First-principles data

chalcopyrite AgInTe2 was studied in r2SCAN's bands fitted to HSE06's (with spin-orbit coupling), where its band gap of the bands used, in HSE06 with spin-orbit coupling equals 0.78 eV.

BaAl2SiSe6 in P1 was studied in DFT-PBEsol, where its shear modulus (Hill average) equals 15.37 GPa, its Young's modulus (Hill average) equals 39.53 GPa, its highest zone-centre vibration of the computed cell equals 431.8 cm⁻¹, its Poisson's ratio (Hill average) equals 0.286, its longitudinal speed of sound in a polycrystal equals 3.388 km/s and its transverse speed of sound in a polycrystal equals 1.853 km/s.

Within DFT-r2SCAN, Zr8Re in R-3 is found to have a volume of 22.2 Å³/atom.

Within DFT-r2SCAN, ScAgAu2Al2 in P-3m1 is found to have an interband ε2 (3 eV) of 11 and an interband ε2 (5 eV) of 5.8.

Y4Co3Cu in Pmm2 was studied in DFT-PBEsol, where its volume equals 19.7 Å³/atom.

CaSc2O4 in Fd-3m was studied in MACE-MPA-0+D3(BJ) (machine-learned potential), where its longitudinal speed of sound in a polycrystal equals 7.394 km/s, its transverse speed of sound in a polycrystal equals 3.554 km/s and its elastic Debye temperature equals 501.4 K.

Rb2Li2HfS4 in C2/m was studied in DFT-r2SCAN, where its energy above hull equals 9 meV/atom, its cohesive energy equals 4.19 eV/atom, its density equals 4.01 g/cm³ and its formation energy with spin-orbit coupling equals -1.649 eV/atom.

Within r2SCAN+rVV10, GeSe2 in Fdd2 (T/K = 300) is found to have a median speed (heat carriers along the worst direction) of 0.79 km/s and a median lifetime (heat carriers along the worst direction) of 6.3 ps.

Mg8Ir2Pt in Immm was studied in DFT-r2SCAN, where its unscreened plasma energy of free electrons equals 5.21 eV, its least unscreened plasma energy over polarisations equals 4.67 eV, its lowest plasmon equals 13.64 eV, its plasmonic quality −ε1/ε2 at 633 nm equals 0.62, its sunlight absorbed by an opaque piece equals 33 % and its daylight through a 10 nm film equals 29 %.

Within DFT-r2SCAN, Rh2AuAl8 in C2/m is found to have a reflectance (450 nm) of 55 %, a reflectance (550 nm) of 53 %, a reflectance (633 nm) of 52 % and a reflectance (650 nm) of 52 %.

Iridium substituting for indium in ZnInGaO4 in R3m was studied in r2SCAN with HSE06 band edges, where its transition level above valence band (+3/+2) equals 0.40 eV, its transition level below conduction band (+3/+2) equals 2.61 eV, its transition level above valence band (+2/+1) equals 1.04 eV, its transition level below conduction band (+2/+1) equals 1.97 eV, its transition level above valence band (+1/0) equals 1.94 eV and its transition level below conduction band (+1/0) equals 1.07 eV.

CuInZrSe2S in Cmcm was studied in r2SCAN shifted to the HSE06 gap, where its refractive index at 589 nm (along a) equals 4.01, its refractive index at 589 nm (along b) equals 3.72 and its refractive index at 589 nm (along c) equals 4.90.